| crystal | space group | method | remark | result |
|---|---|---|---|---|
| AgZnNi₂F₈ (silver zinc nickel fluoride) | C2/m | r²SCAN+U | - | cell volume V (Z = 2) 290.4 Å³ |
| Cu₂Au₄O₃ (copper gold oxide) | P-4m2 | r²SCAN | - | cell volume V (9 atoms) 123.2 Å³ |
| RuSn intermetallic | P2₁3 | HSE | - | cell volume V (8 atoms) 135.2 Å³; volume per atom 16.90 Å³ |
| Mg₂Cd₃S₃Se₂ | R3m | GGA-PBEsol | - | cell volume V (hexagonal axes) 755.7 Å³; number of atoms in the cell 30 |
| vacancy-ordered double perovskite Cs2SnCl6 | Fm-3m | GGA-PBEsol | - | cell volume V 1108 Å³; number of formula units Z 4 |
| Er₂Ta₃Mn₅B₅ (erbium tantalum manganese boride) | Pmmn | GGA-PBE | - | cell volume V (30 atoms) 362.1 Å³; volume per atom 12.07 Å³ |
| BaZnOS | Cmcm | revPBE+D3 | - | cell volume V (Z = 4) 306.4 Å³; volume per atom 19.15 Å³ |
| TiTa₂C₂ (titanium tantalum carbide) | R-3m | r²SCAN+rVV10 | - | cell volume V (hexagonal axes) 184.3 Å³; number of atoms in the cell 15; volume per atom 12.29 Å³ |
| CdSn₅Se₆ (cadmium tin selenide) | C2/m | r²SCAN | - | cell volume V 641.8 Å³; number of formula units Z 2; volume per atom 26.74 Å³ |
| CuSiO₃ | Pmma | r²SCAN | - | cell volume V 116.6 Å³; number of formula units Z 2; volume per atom 11.66 Å³ |
| Nb₆IrAl intermetallic | Pm-3 | MS-B86bl | - | cell volume V 136.3 Å³; number of atoms in the cell 8; volume per atom 17.04 Å³ |
| alpha-quartz SiO₂ | P3₂21 | Vashishta (force field) | - | cell volume V (Z = 3) 113.2 Å³ |
| alpha-ZrNI | - | CHGNet 0.3.0+D3(BJ) (machine-learned potential) | - | cell volume V (6 atoms) 144.5 Å³ |
| TiTaWMo intermetallic | Cmm2 | EAM (force field) | - | cell volume V 133.5 Å³; number of formula units Z 2; volume per atom 16.69 Å³ |
| TaNb₄Te₄ (tantalum niobium telluride) | I4/m | r²SCAN | - | cell volume V 428.4 Å³; number of atoms in the cell 18 |
| CoAu₅ intermetallic | Cmmm | EAM (force field) | not the ground state; doubtful: it relaxed to a cell whose proportions differ from the given one's by over 8% | cell volume V (12 atoms) 191.8 Å³ |